With r²SCAN, we obtain for Fe3K8S8 (C2) a site magnetic moment (max.) of 3.50 μ_B. Experiment gives Sr2FeMoO6 (I4/m) a saturation magnetisation of 0.25 T (298 K). Calculations on Sr2FeMoO6 (Fm-3m) with GGA-PBE yield a site magnetic moment (max.) of 3.54 μ_B, a magnetization of 0.37 T, a magnitude of the spin polarisation of the Fermi-level density of states of 100 % and a lowest energy among non-FM spin configurations, referenced to FM of 5 meV per magnetic atom. With r²SCAN, we obtain for NaNiAsO4 (R-3) a site magnetic moment (max.) of 1.66 μ_B, a magnetization of 0.00 T and a lowest energy among non-FM spin configurations, referenced to FM of -7 meV per magnetic atom. With r²SCAN+U, we obtain for Cs3Mn2O5 (I213) a site magnetic moment (max.) of 2.86 μ_B, a magnetization of 0.36 T, a magnitude of the spin polarisation of the Fermi-level density of states of 100 % and a lowest energy among non-FM spin configurations, referenced to FM of 8 meV per magnetic atom. Calculations on Co6Fe3Pr2Si9 (I4/mmm) with r²SCAN (remark: 4f moments left out; the magnetic order is undecided) yield a site magnetic moment (max.) of 0.61 μ_B, a magnetization of 0.06 T, a magnitude of the spin polarisation of the Fermi-level density of states of 16 % and a lowest energy among non-FM spin configurations, referenced to FM of -2 meV per magnetic atom. Calculations on Al2Co3Mg2 (I4/mmm) with r²SCAN yield a site magnetic moment (max.) of 0.73 μ_B, a magnetization of 0.00 T, a magnitude of the spin polarisation of the Fermi-level density of states of 0.0 % and a lowest energy among non-FM spin configurations, referenced to FM of -10 meV per magnetic atom. Calculations on MgO5V4 (R3m) with r²SCAN+U yield a site magnetic moment (max.) of 2.14 μ_B, a magnetization of 0.00 T and a lowest energy among non-FM spin configurations, referenced to FM of -398 meV per magnetic atom. Calculations on BClEu2O3 (P-3m1) with GGA-PBE yield a site magnetic moment (max.) of 6.77 μ_B, a magnetization of 1.35 T, a magnitude of the spin polarisation of the Fermi-level density of states of 89 % and a lowest energy among non-FM spin configurations, referenced to FM of 0.0 meV per magnetic atom. Calculations on F8Fe2LiNi (P-1) with r²SCAN+U yield a site magnetic moment (max.) of 4.08 μ_B, a magnetization of 0.60 T and a lowest energy among non-FM spin configurations, referenced to FM of -27 meV per magnetic atom. Calculations on CuSc2 (I4/mmm) with r²SCAN+rVV10 yield a site magnetic moment (max.) of 0.25 μ_B, a magnetization of 0.00 T, a magnitude of the spin polarisation of the Fermi-level density of states of 0.0 % and a lowest energy among non-FM spin configurations, referenced to FM of -9 meV per magnetic atom. With r²SCAN, we obtain for MgO6Pb2Re (Fm-3m) a site magnetic moment (max.) of 0.48 μ_B, a magnetization of 0.09 T, a magnitude of the spin polarisation of the Fermi-level density of states of 96 % and a lowest energy among non-FM spin configurations, referenced to FM of 9 meV per magnetic atom. With r²SCAN+rVV10, we obtain for BrCrTe (Pmmn) (remark: the magnetic order is undecided) a site magnetic moment (max.) of 3.06 μ_B, a magnetization of 0.45 T, a magnitude of the spin polarisation of the Fermi-level density of states of 66 % and a lowest energy among non-FM spin configurations, referenced to FM of 1 meV per magnetic atom. With HSE, we obtain for AgPbF6 (P-1) a site magnetic moment (max.) of 0.65 μ_B, a magnetization of 0.00 T and a lowest energy among non-FM spin configurations, referenced to FM of -3 meV per magnetic atom. With r²SCAN, we obtain for KO3 (Cmcm) (remark: the magnetic order is undecided) a site magnetic moment (max.) of 0.30 μ_B, a magnetization of 0.00 T and a lowest energy among non-FM spin configurations, referenced to FM of 0.0 meV per magnetic atom. Calculations on CFe2SiU (Cmcm) with r²SCAN yield a site magnetic moment (max.) of 1.87 μ_B, a magnetization of 0.00 T, a magnitude of the spin polarisation of the Fermi-level density of states of 0.0 % and a lowest energy among non-FM spin configurations, referenced to FM of -32 meV per magnetic atom. Calculations on K2FeIO6 (R-3m) with r²SCAN yield a site magnetic moment (max.) of 3.89 μ_B, a magnetization of 0.00 T and a lowest energy among non-FM spin configurations, referenced to FM of -77 meV per magnetic atom.